Calculated properties

O3 Os1 Sr1 in C2/m, no. 12 / r²SCAN / Néel point: 52 K / mean-field ordering temperature: 436 K / θCW: -370 K
Cu1 Fe1 K1 O8 P2 in P21/c, no. 14 / r2SCAN+U / Néel point: 33 K / mean-field ordering temperature: 70 K / θCW: -89 K / magnon band width: 28 meV / maximum spin wave speed c_max: 4.0 km s⁻¹ / slowest magnon speed: 1.3 km s⁻¹
Au1 Cr1 Se2 in R-3m, no. 166 / r²SCAN / Néel point: 107 K / mean-field ordering temperature: 194 K / θCW: 168 K / magnon band width: 52 meV / maximum spin wave speed c_max: 2.5 km s⁻¹
CaInMo2O8 in I-4 / r2SCAN+U / Néel point: 26 K / mean-field ordering temperature: 64 K / θCW: -70 K / magnon band width: 34 meV / maximum spin wave speed c_max: 18 km s⁻¹
Co1 Cr1 O3 in R-3, no. 148 / r²SCAN / Néel point: 274 K / mean-field ordering temperature: 394 K / θCW: -308 K / magnon band width: 71 meV / maximum spin wave speed c_max: 23 km s⁻¹
iron(II) metasilicate in C2/c, no. 15 / r2SCAN+U / Néel point: 25 K / mean-field ordering temperature: 46 K / θCW: 32 K / magnon band width: 11 meV / maximum spin wave speed c_max: 0.65 km s⁻¹ / slowest magnon speed: 0.46 km s⁻¹ [lab value: FeSiO3 (orthoferrosilite, Pbca): Curie-Weiss temperature 27.4 K; FeSiO3 (pyroxene): Néel temperature 40 K]
As1 Bi1 Ni1 O5 in P-1, no. 2 / r2SCAN+U / Néel point: 9.8 K / mean-field ordering temperature: 16 K / θCW: -14 K / magnon band width: 4.4 meV / maximum spin wave speed c_max: 2.8 km s⁻¹ / slowest magnon speed: 0.64 km s⁻¹
Cu1 O4 Y2 in I4/mmm, no. 139 / r²SCAN / Néel point: 181 K / mean-field ordering temperature: 389 K / θCW: -335 K / magnon band width: 553 meV / maximum spin wave speed c_max: 160 km s⁻¹
Ba4 Cr1 La1 O15 Ti4 in Cmmm, no. 65 / r²SCAN / Néel point: 85 K / mean-field ordering temperature: 296 K / θCW: -294 K / magnon band width: 53 meV / maximum spin wave speed c_max: 30 km s⁻¹
Fe2 O7 Pt2 in Fd-3m, no. 227 / r²SCAN / Néel point: 33 K
CaZnMn(AsO4)2(OH)·H2O in P1, no. 1 / r2SCAN+U / Néel point: 6.2 K / mean-field ordering temperature: 13 K / θCW: -7.3 K / magnon band width: 2.1 meV / maximum spin wave speed c_max: 1.2 km s⁻¹ / slowest magnon speed: 0.24 km s⁻¹